Calculated properties

ruthenium manganese germanide (Ru2MnGe) (Fm-3m)
functional: rev-vdW-DF2
remark: in its own antiferromagnetic order
magnetic moment: 0.00 μB/formula unit

NiV(BO3)2 (R-3)
functional: r²SCAN+U
magnetic moment: 0.00 μB/formula unit

cubic Tl2HfCl6
functional: GGA-PBE
magnetic moment: 0.00 μB/formula unit

Ti-Zn-Ga compound TiZn3Ga2 (P4/mmm)
functional: r²SCAN
magnetic moment: 0.00 μB/formula unit

potassium gold aluminum telluride (K2AuAl3Te6) (Ibam)
functional: r²SCAN
magnetic moment: 0.00 μB/formula unit

calcium cobalt iron oxide (Ca2CoFeO5) (Ima2)
functional: r²SCAN
magnetic moment: 0.00 μB/formula unit

LaMnO3 (C2/m)
functional: HSE
remark: not the ground state
magnetic moment: 0.00 μB/formula unit

lead yttrium oxide (PbY2O2) (I4/mmm)
functional: r²SCAN+rVV10
magnetic moment: 0.00 μB/formula unit